Calculations on a EuAl2Ge(100) slab (Pnma, orthorhombic) (terminated by Ge over EuAl) with r²SCAN yield a work function of 4.13 eV. With r²SCAN, we obtain for PtAu2Zn2 (Cmmm, orthorhombic) an unscreened plasma frequency of 7.15 eV, a root-mean-square Fermi velocity of 12.3 ×10⁵ m/s, an interconnect figure of merit ρλ of 12.1 ×10⁻¹⁶ Ω m², a smallest principal plasma frequency of 6.53 eV, a largest principal plasma frequency of 8.01 eV and a resistivity scaling figure of merit ρλ for the best axis of 9.80 ×10⁻¹⁶ Ω m².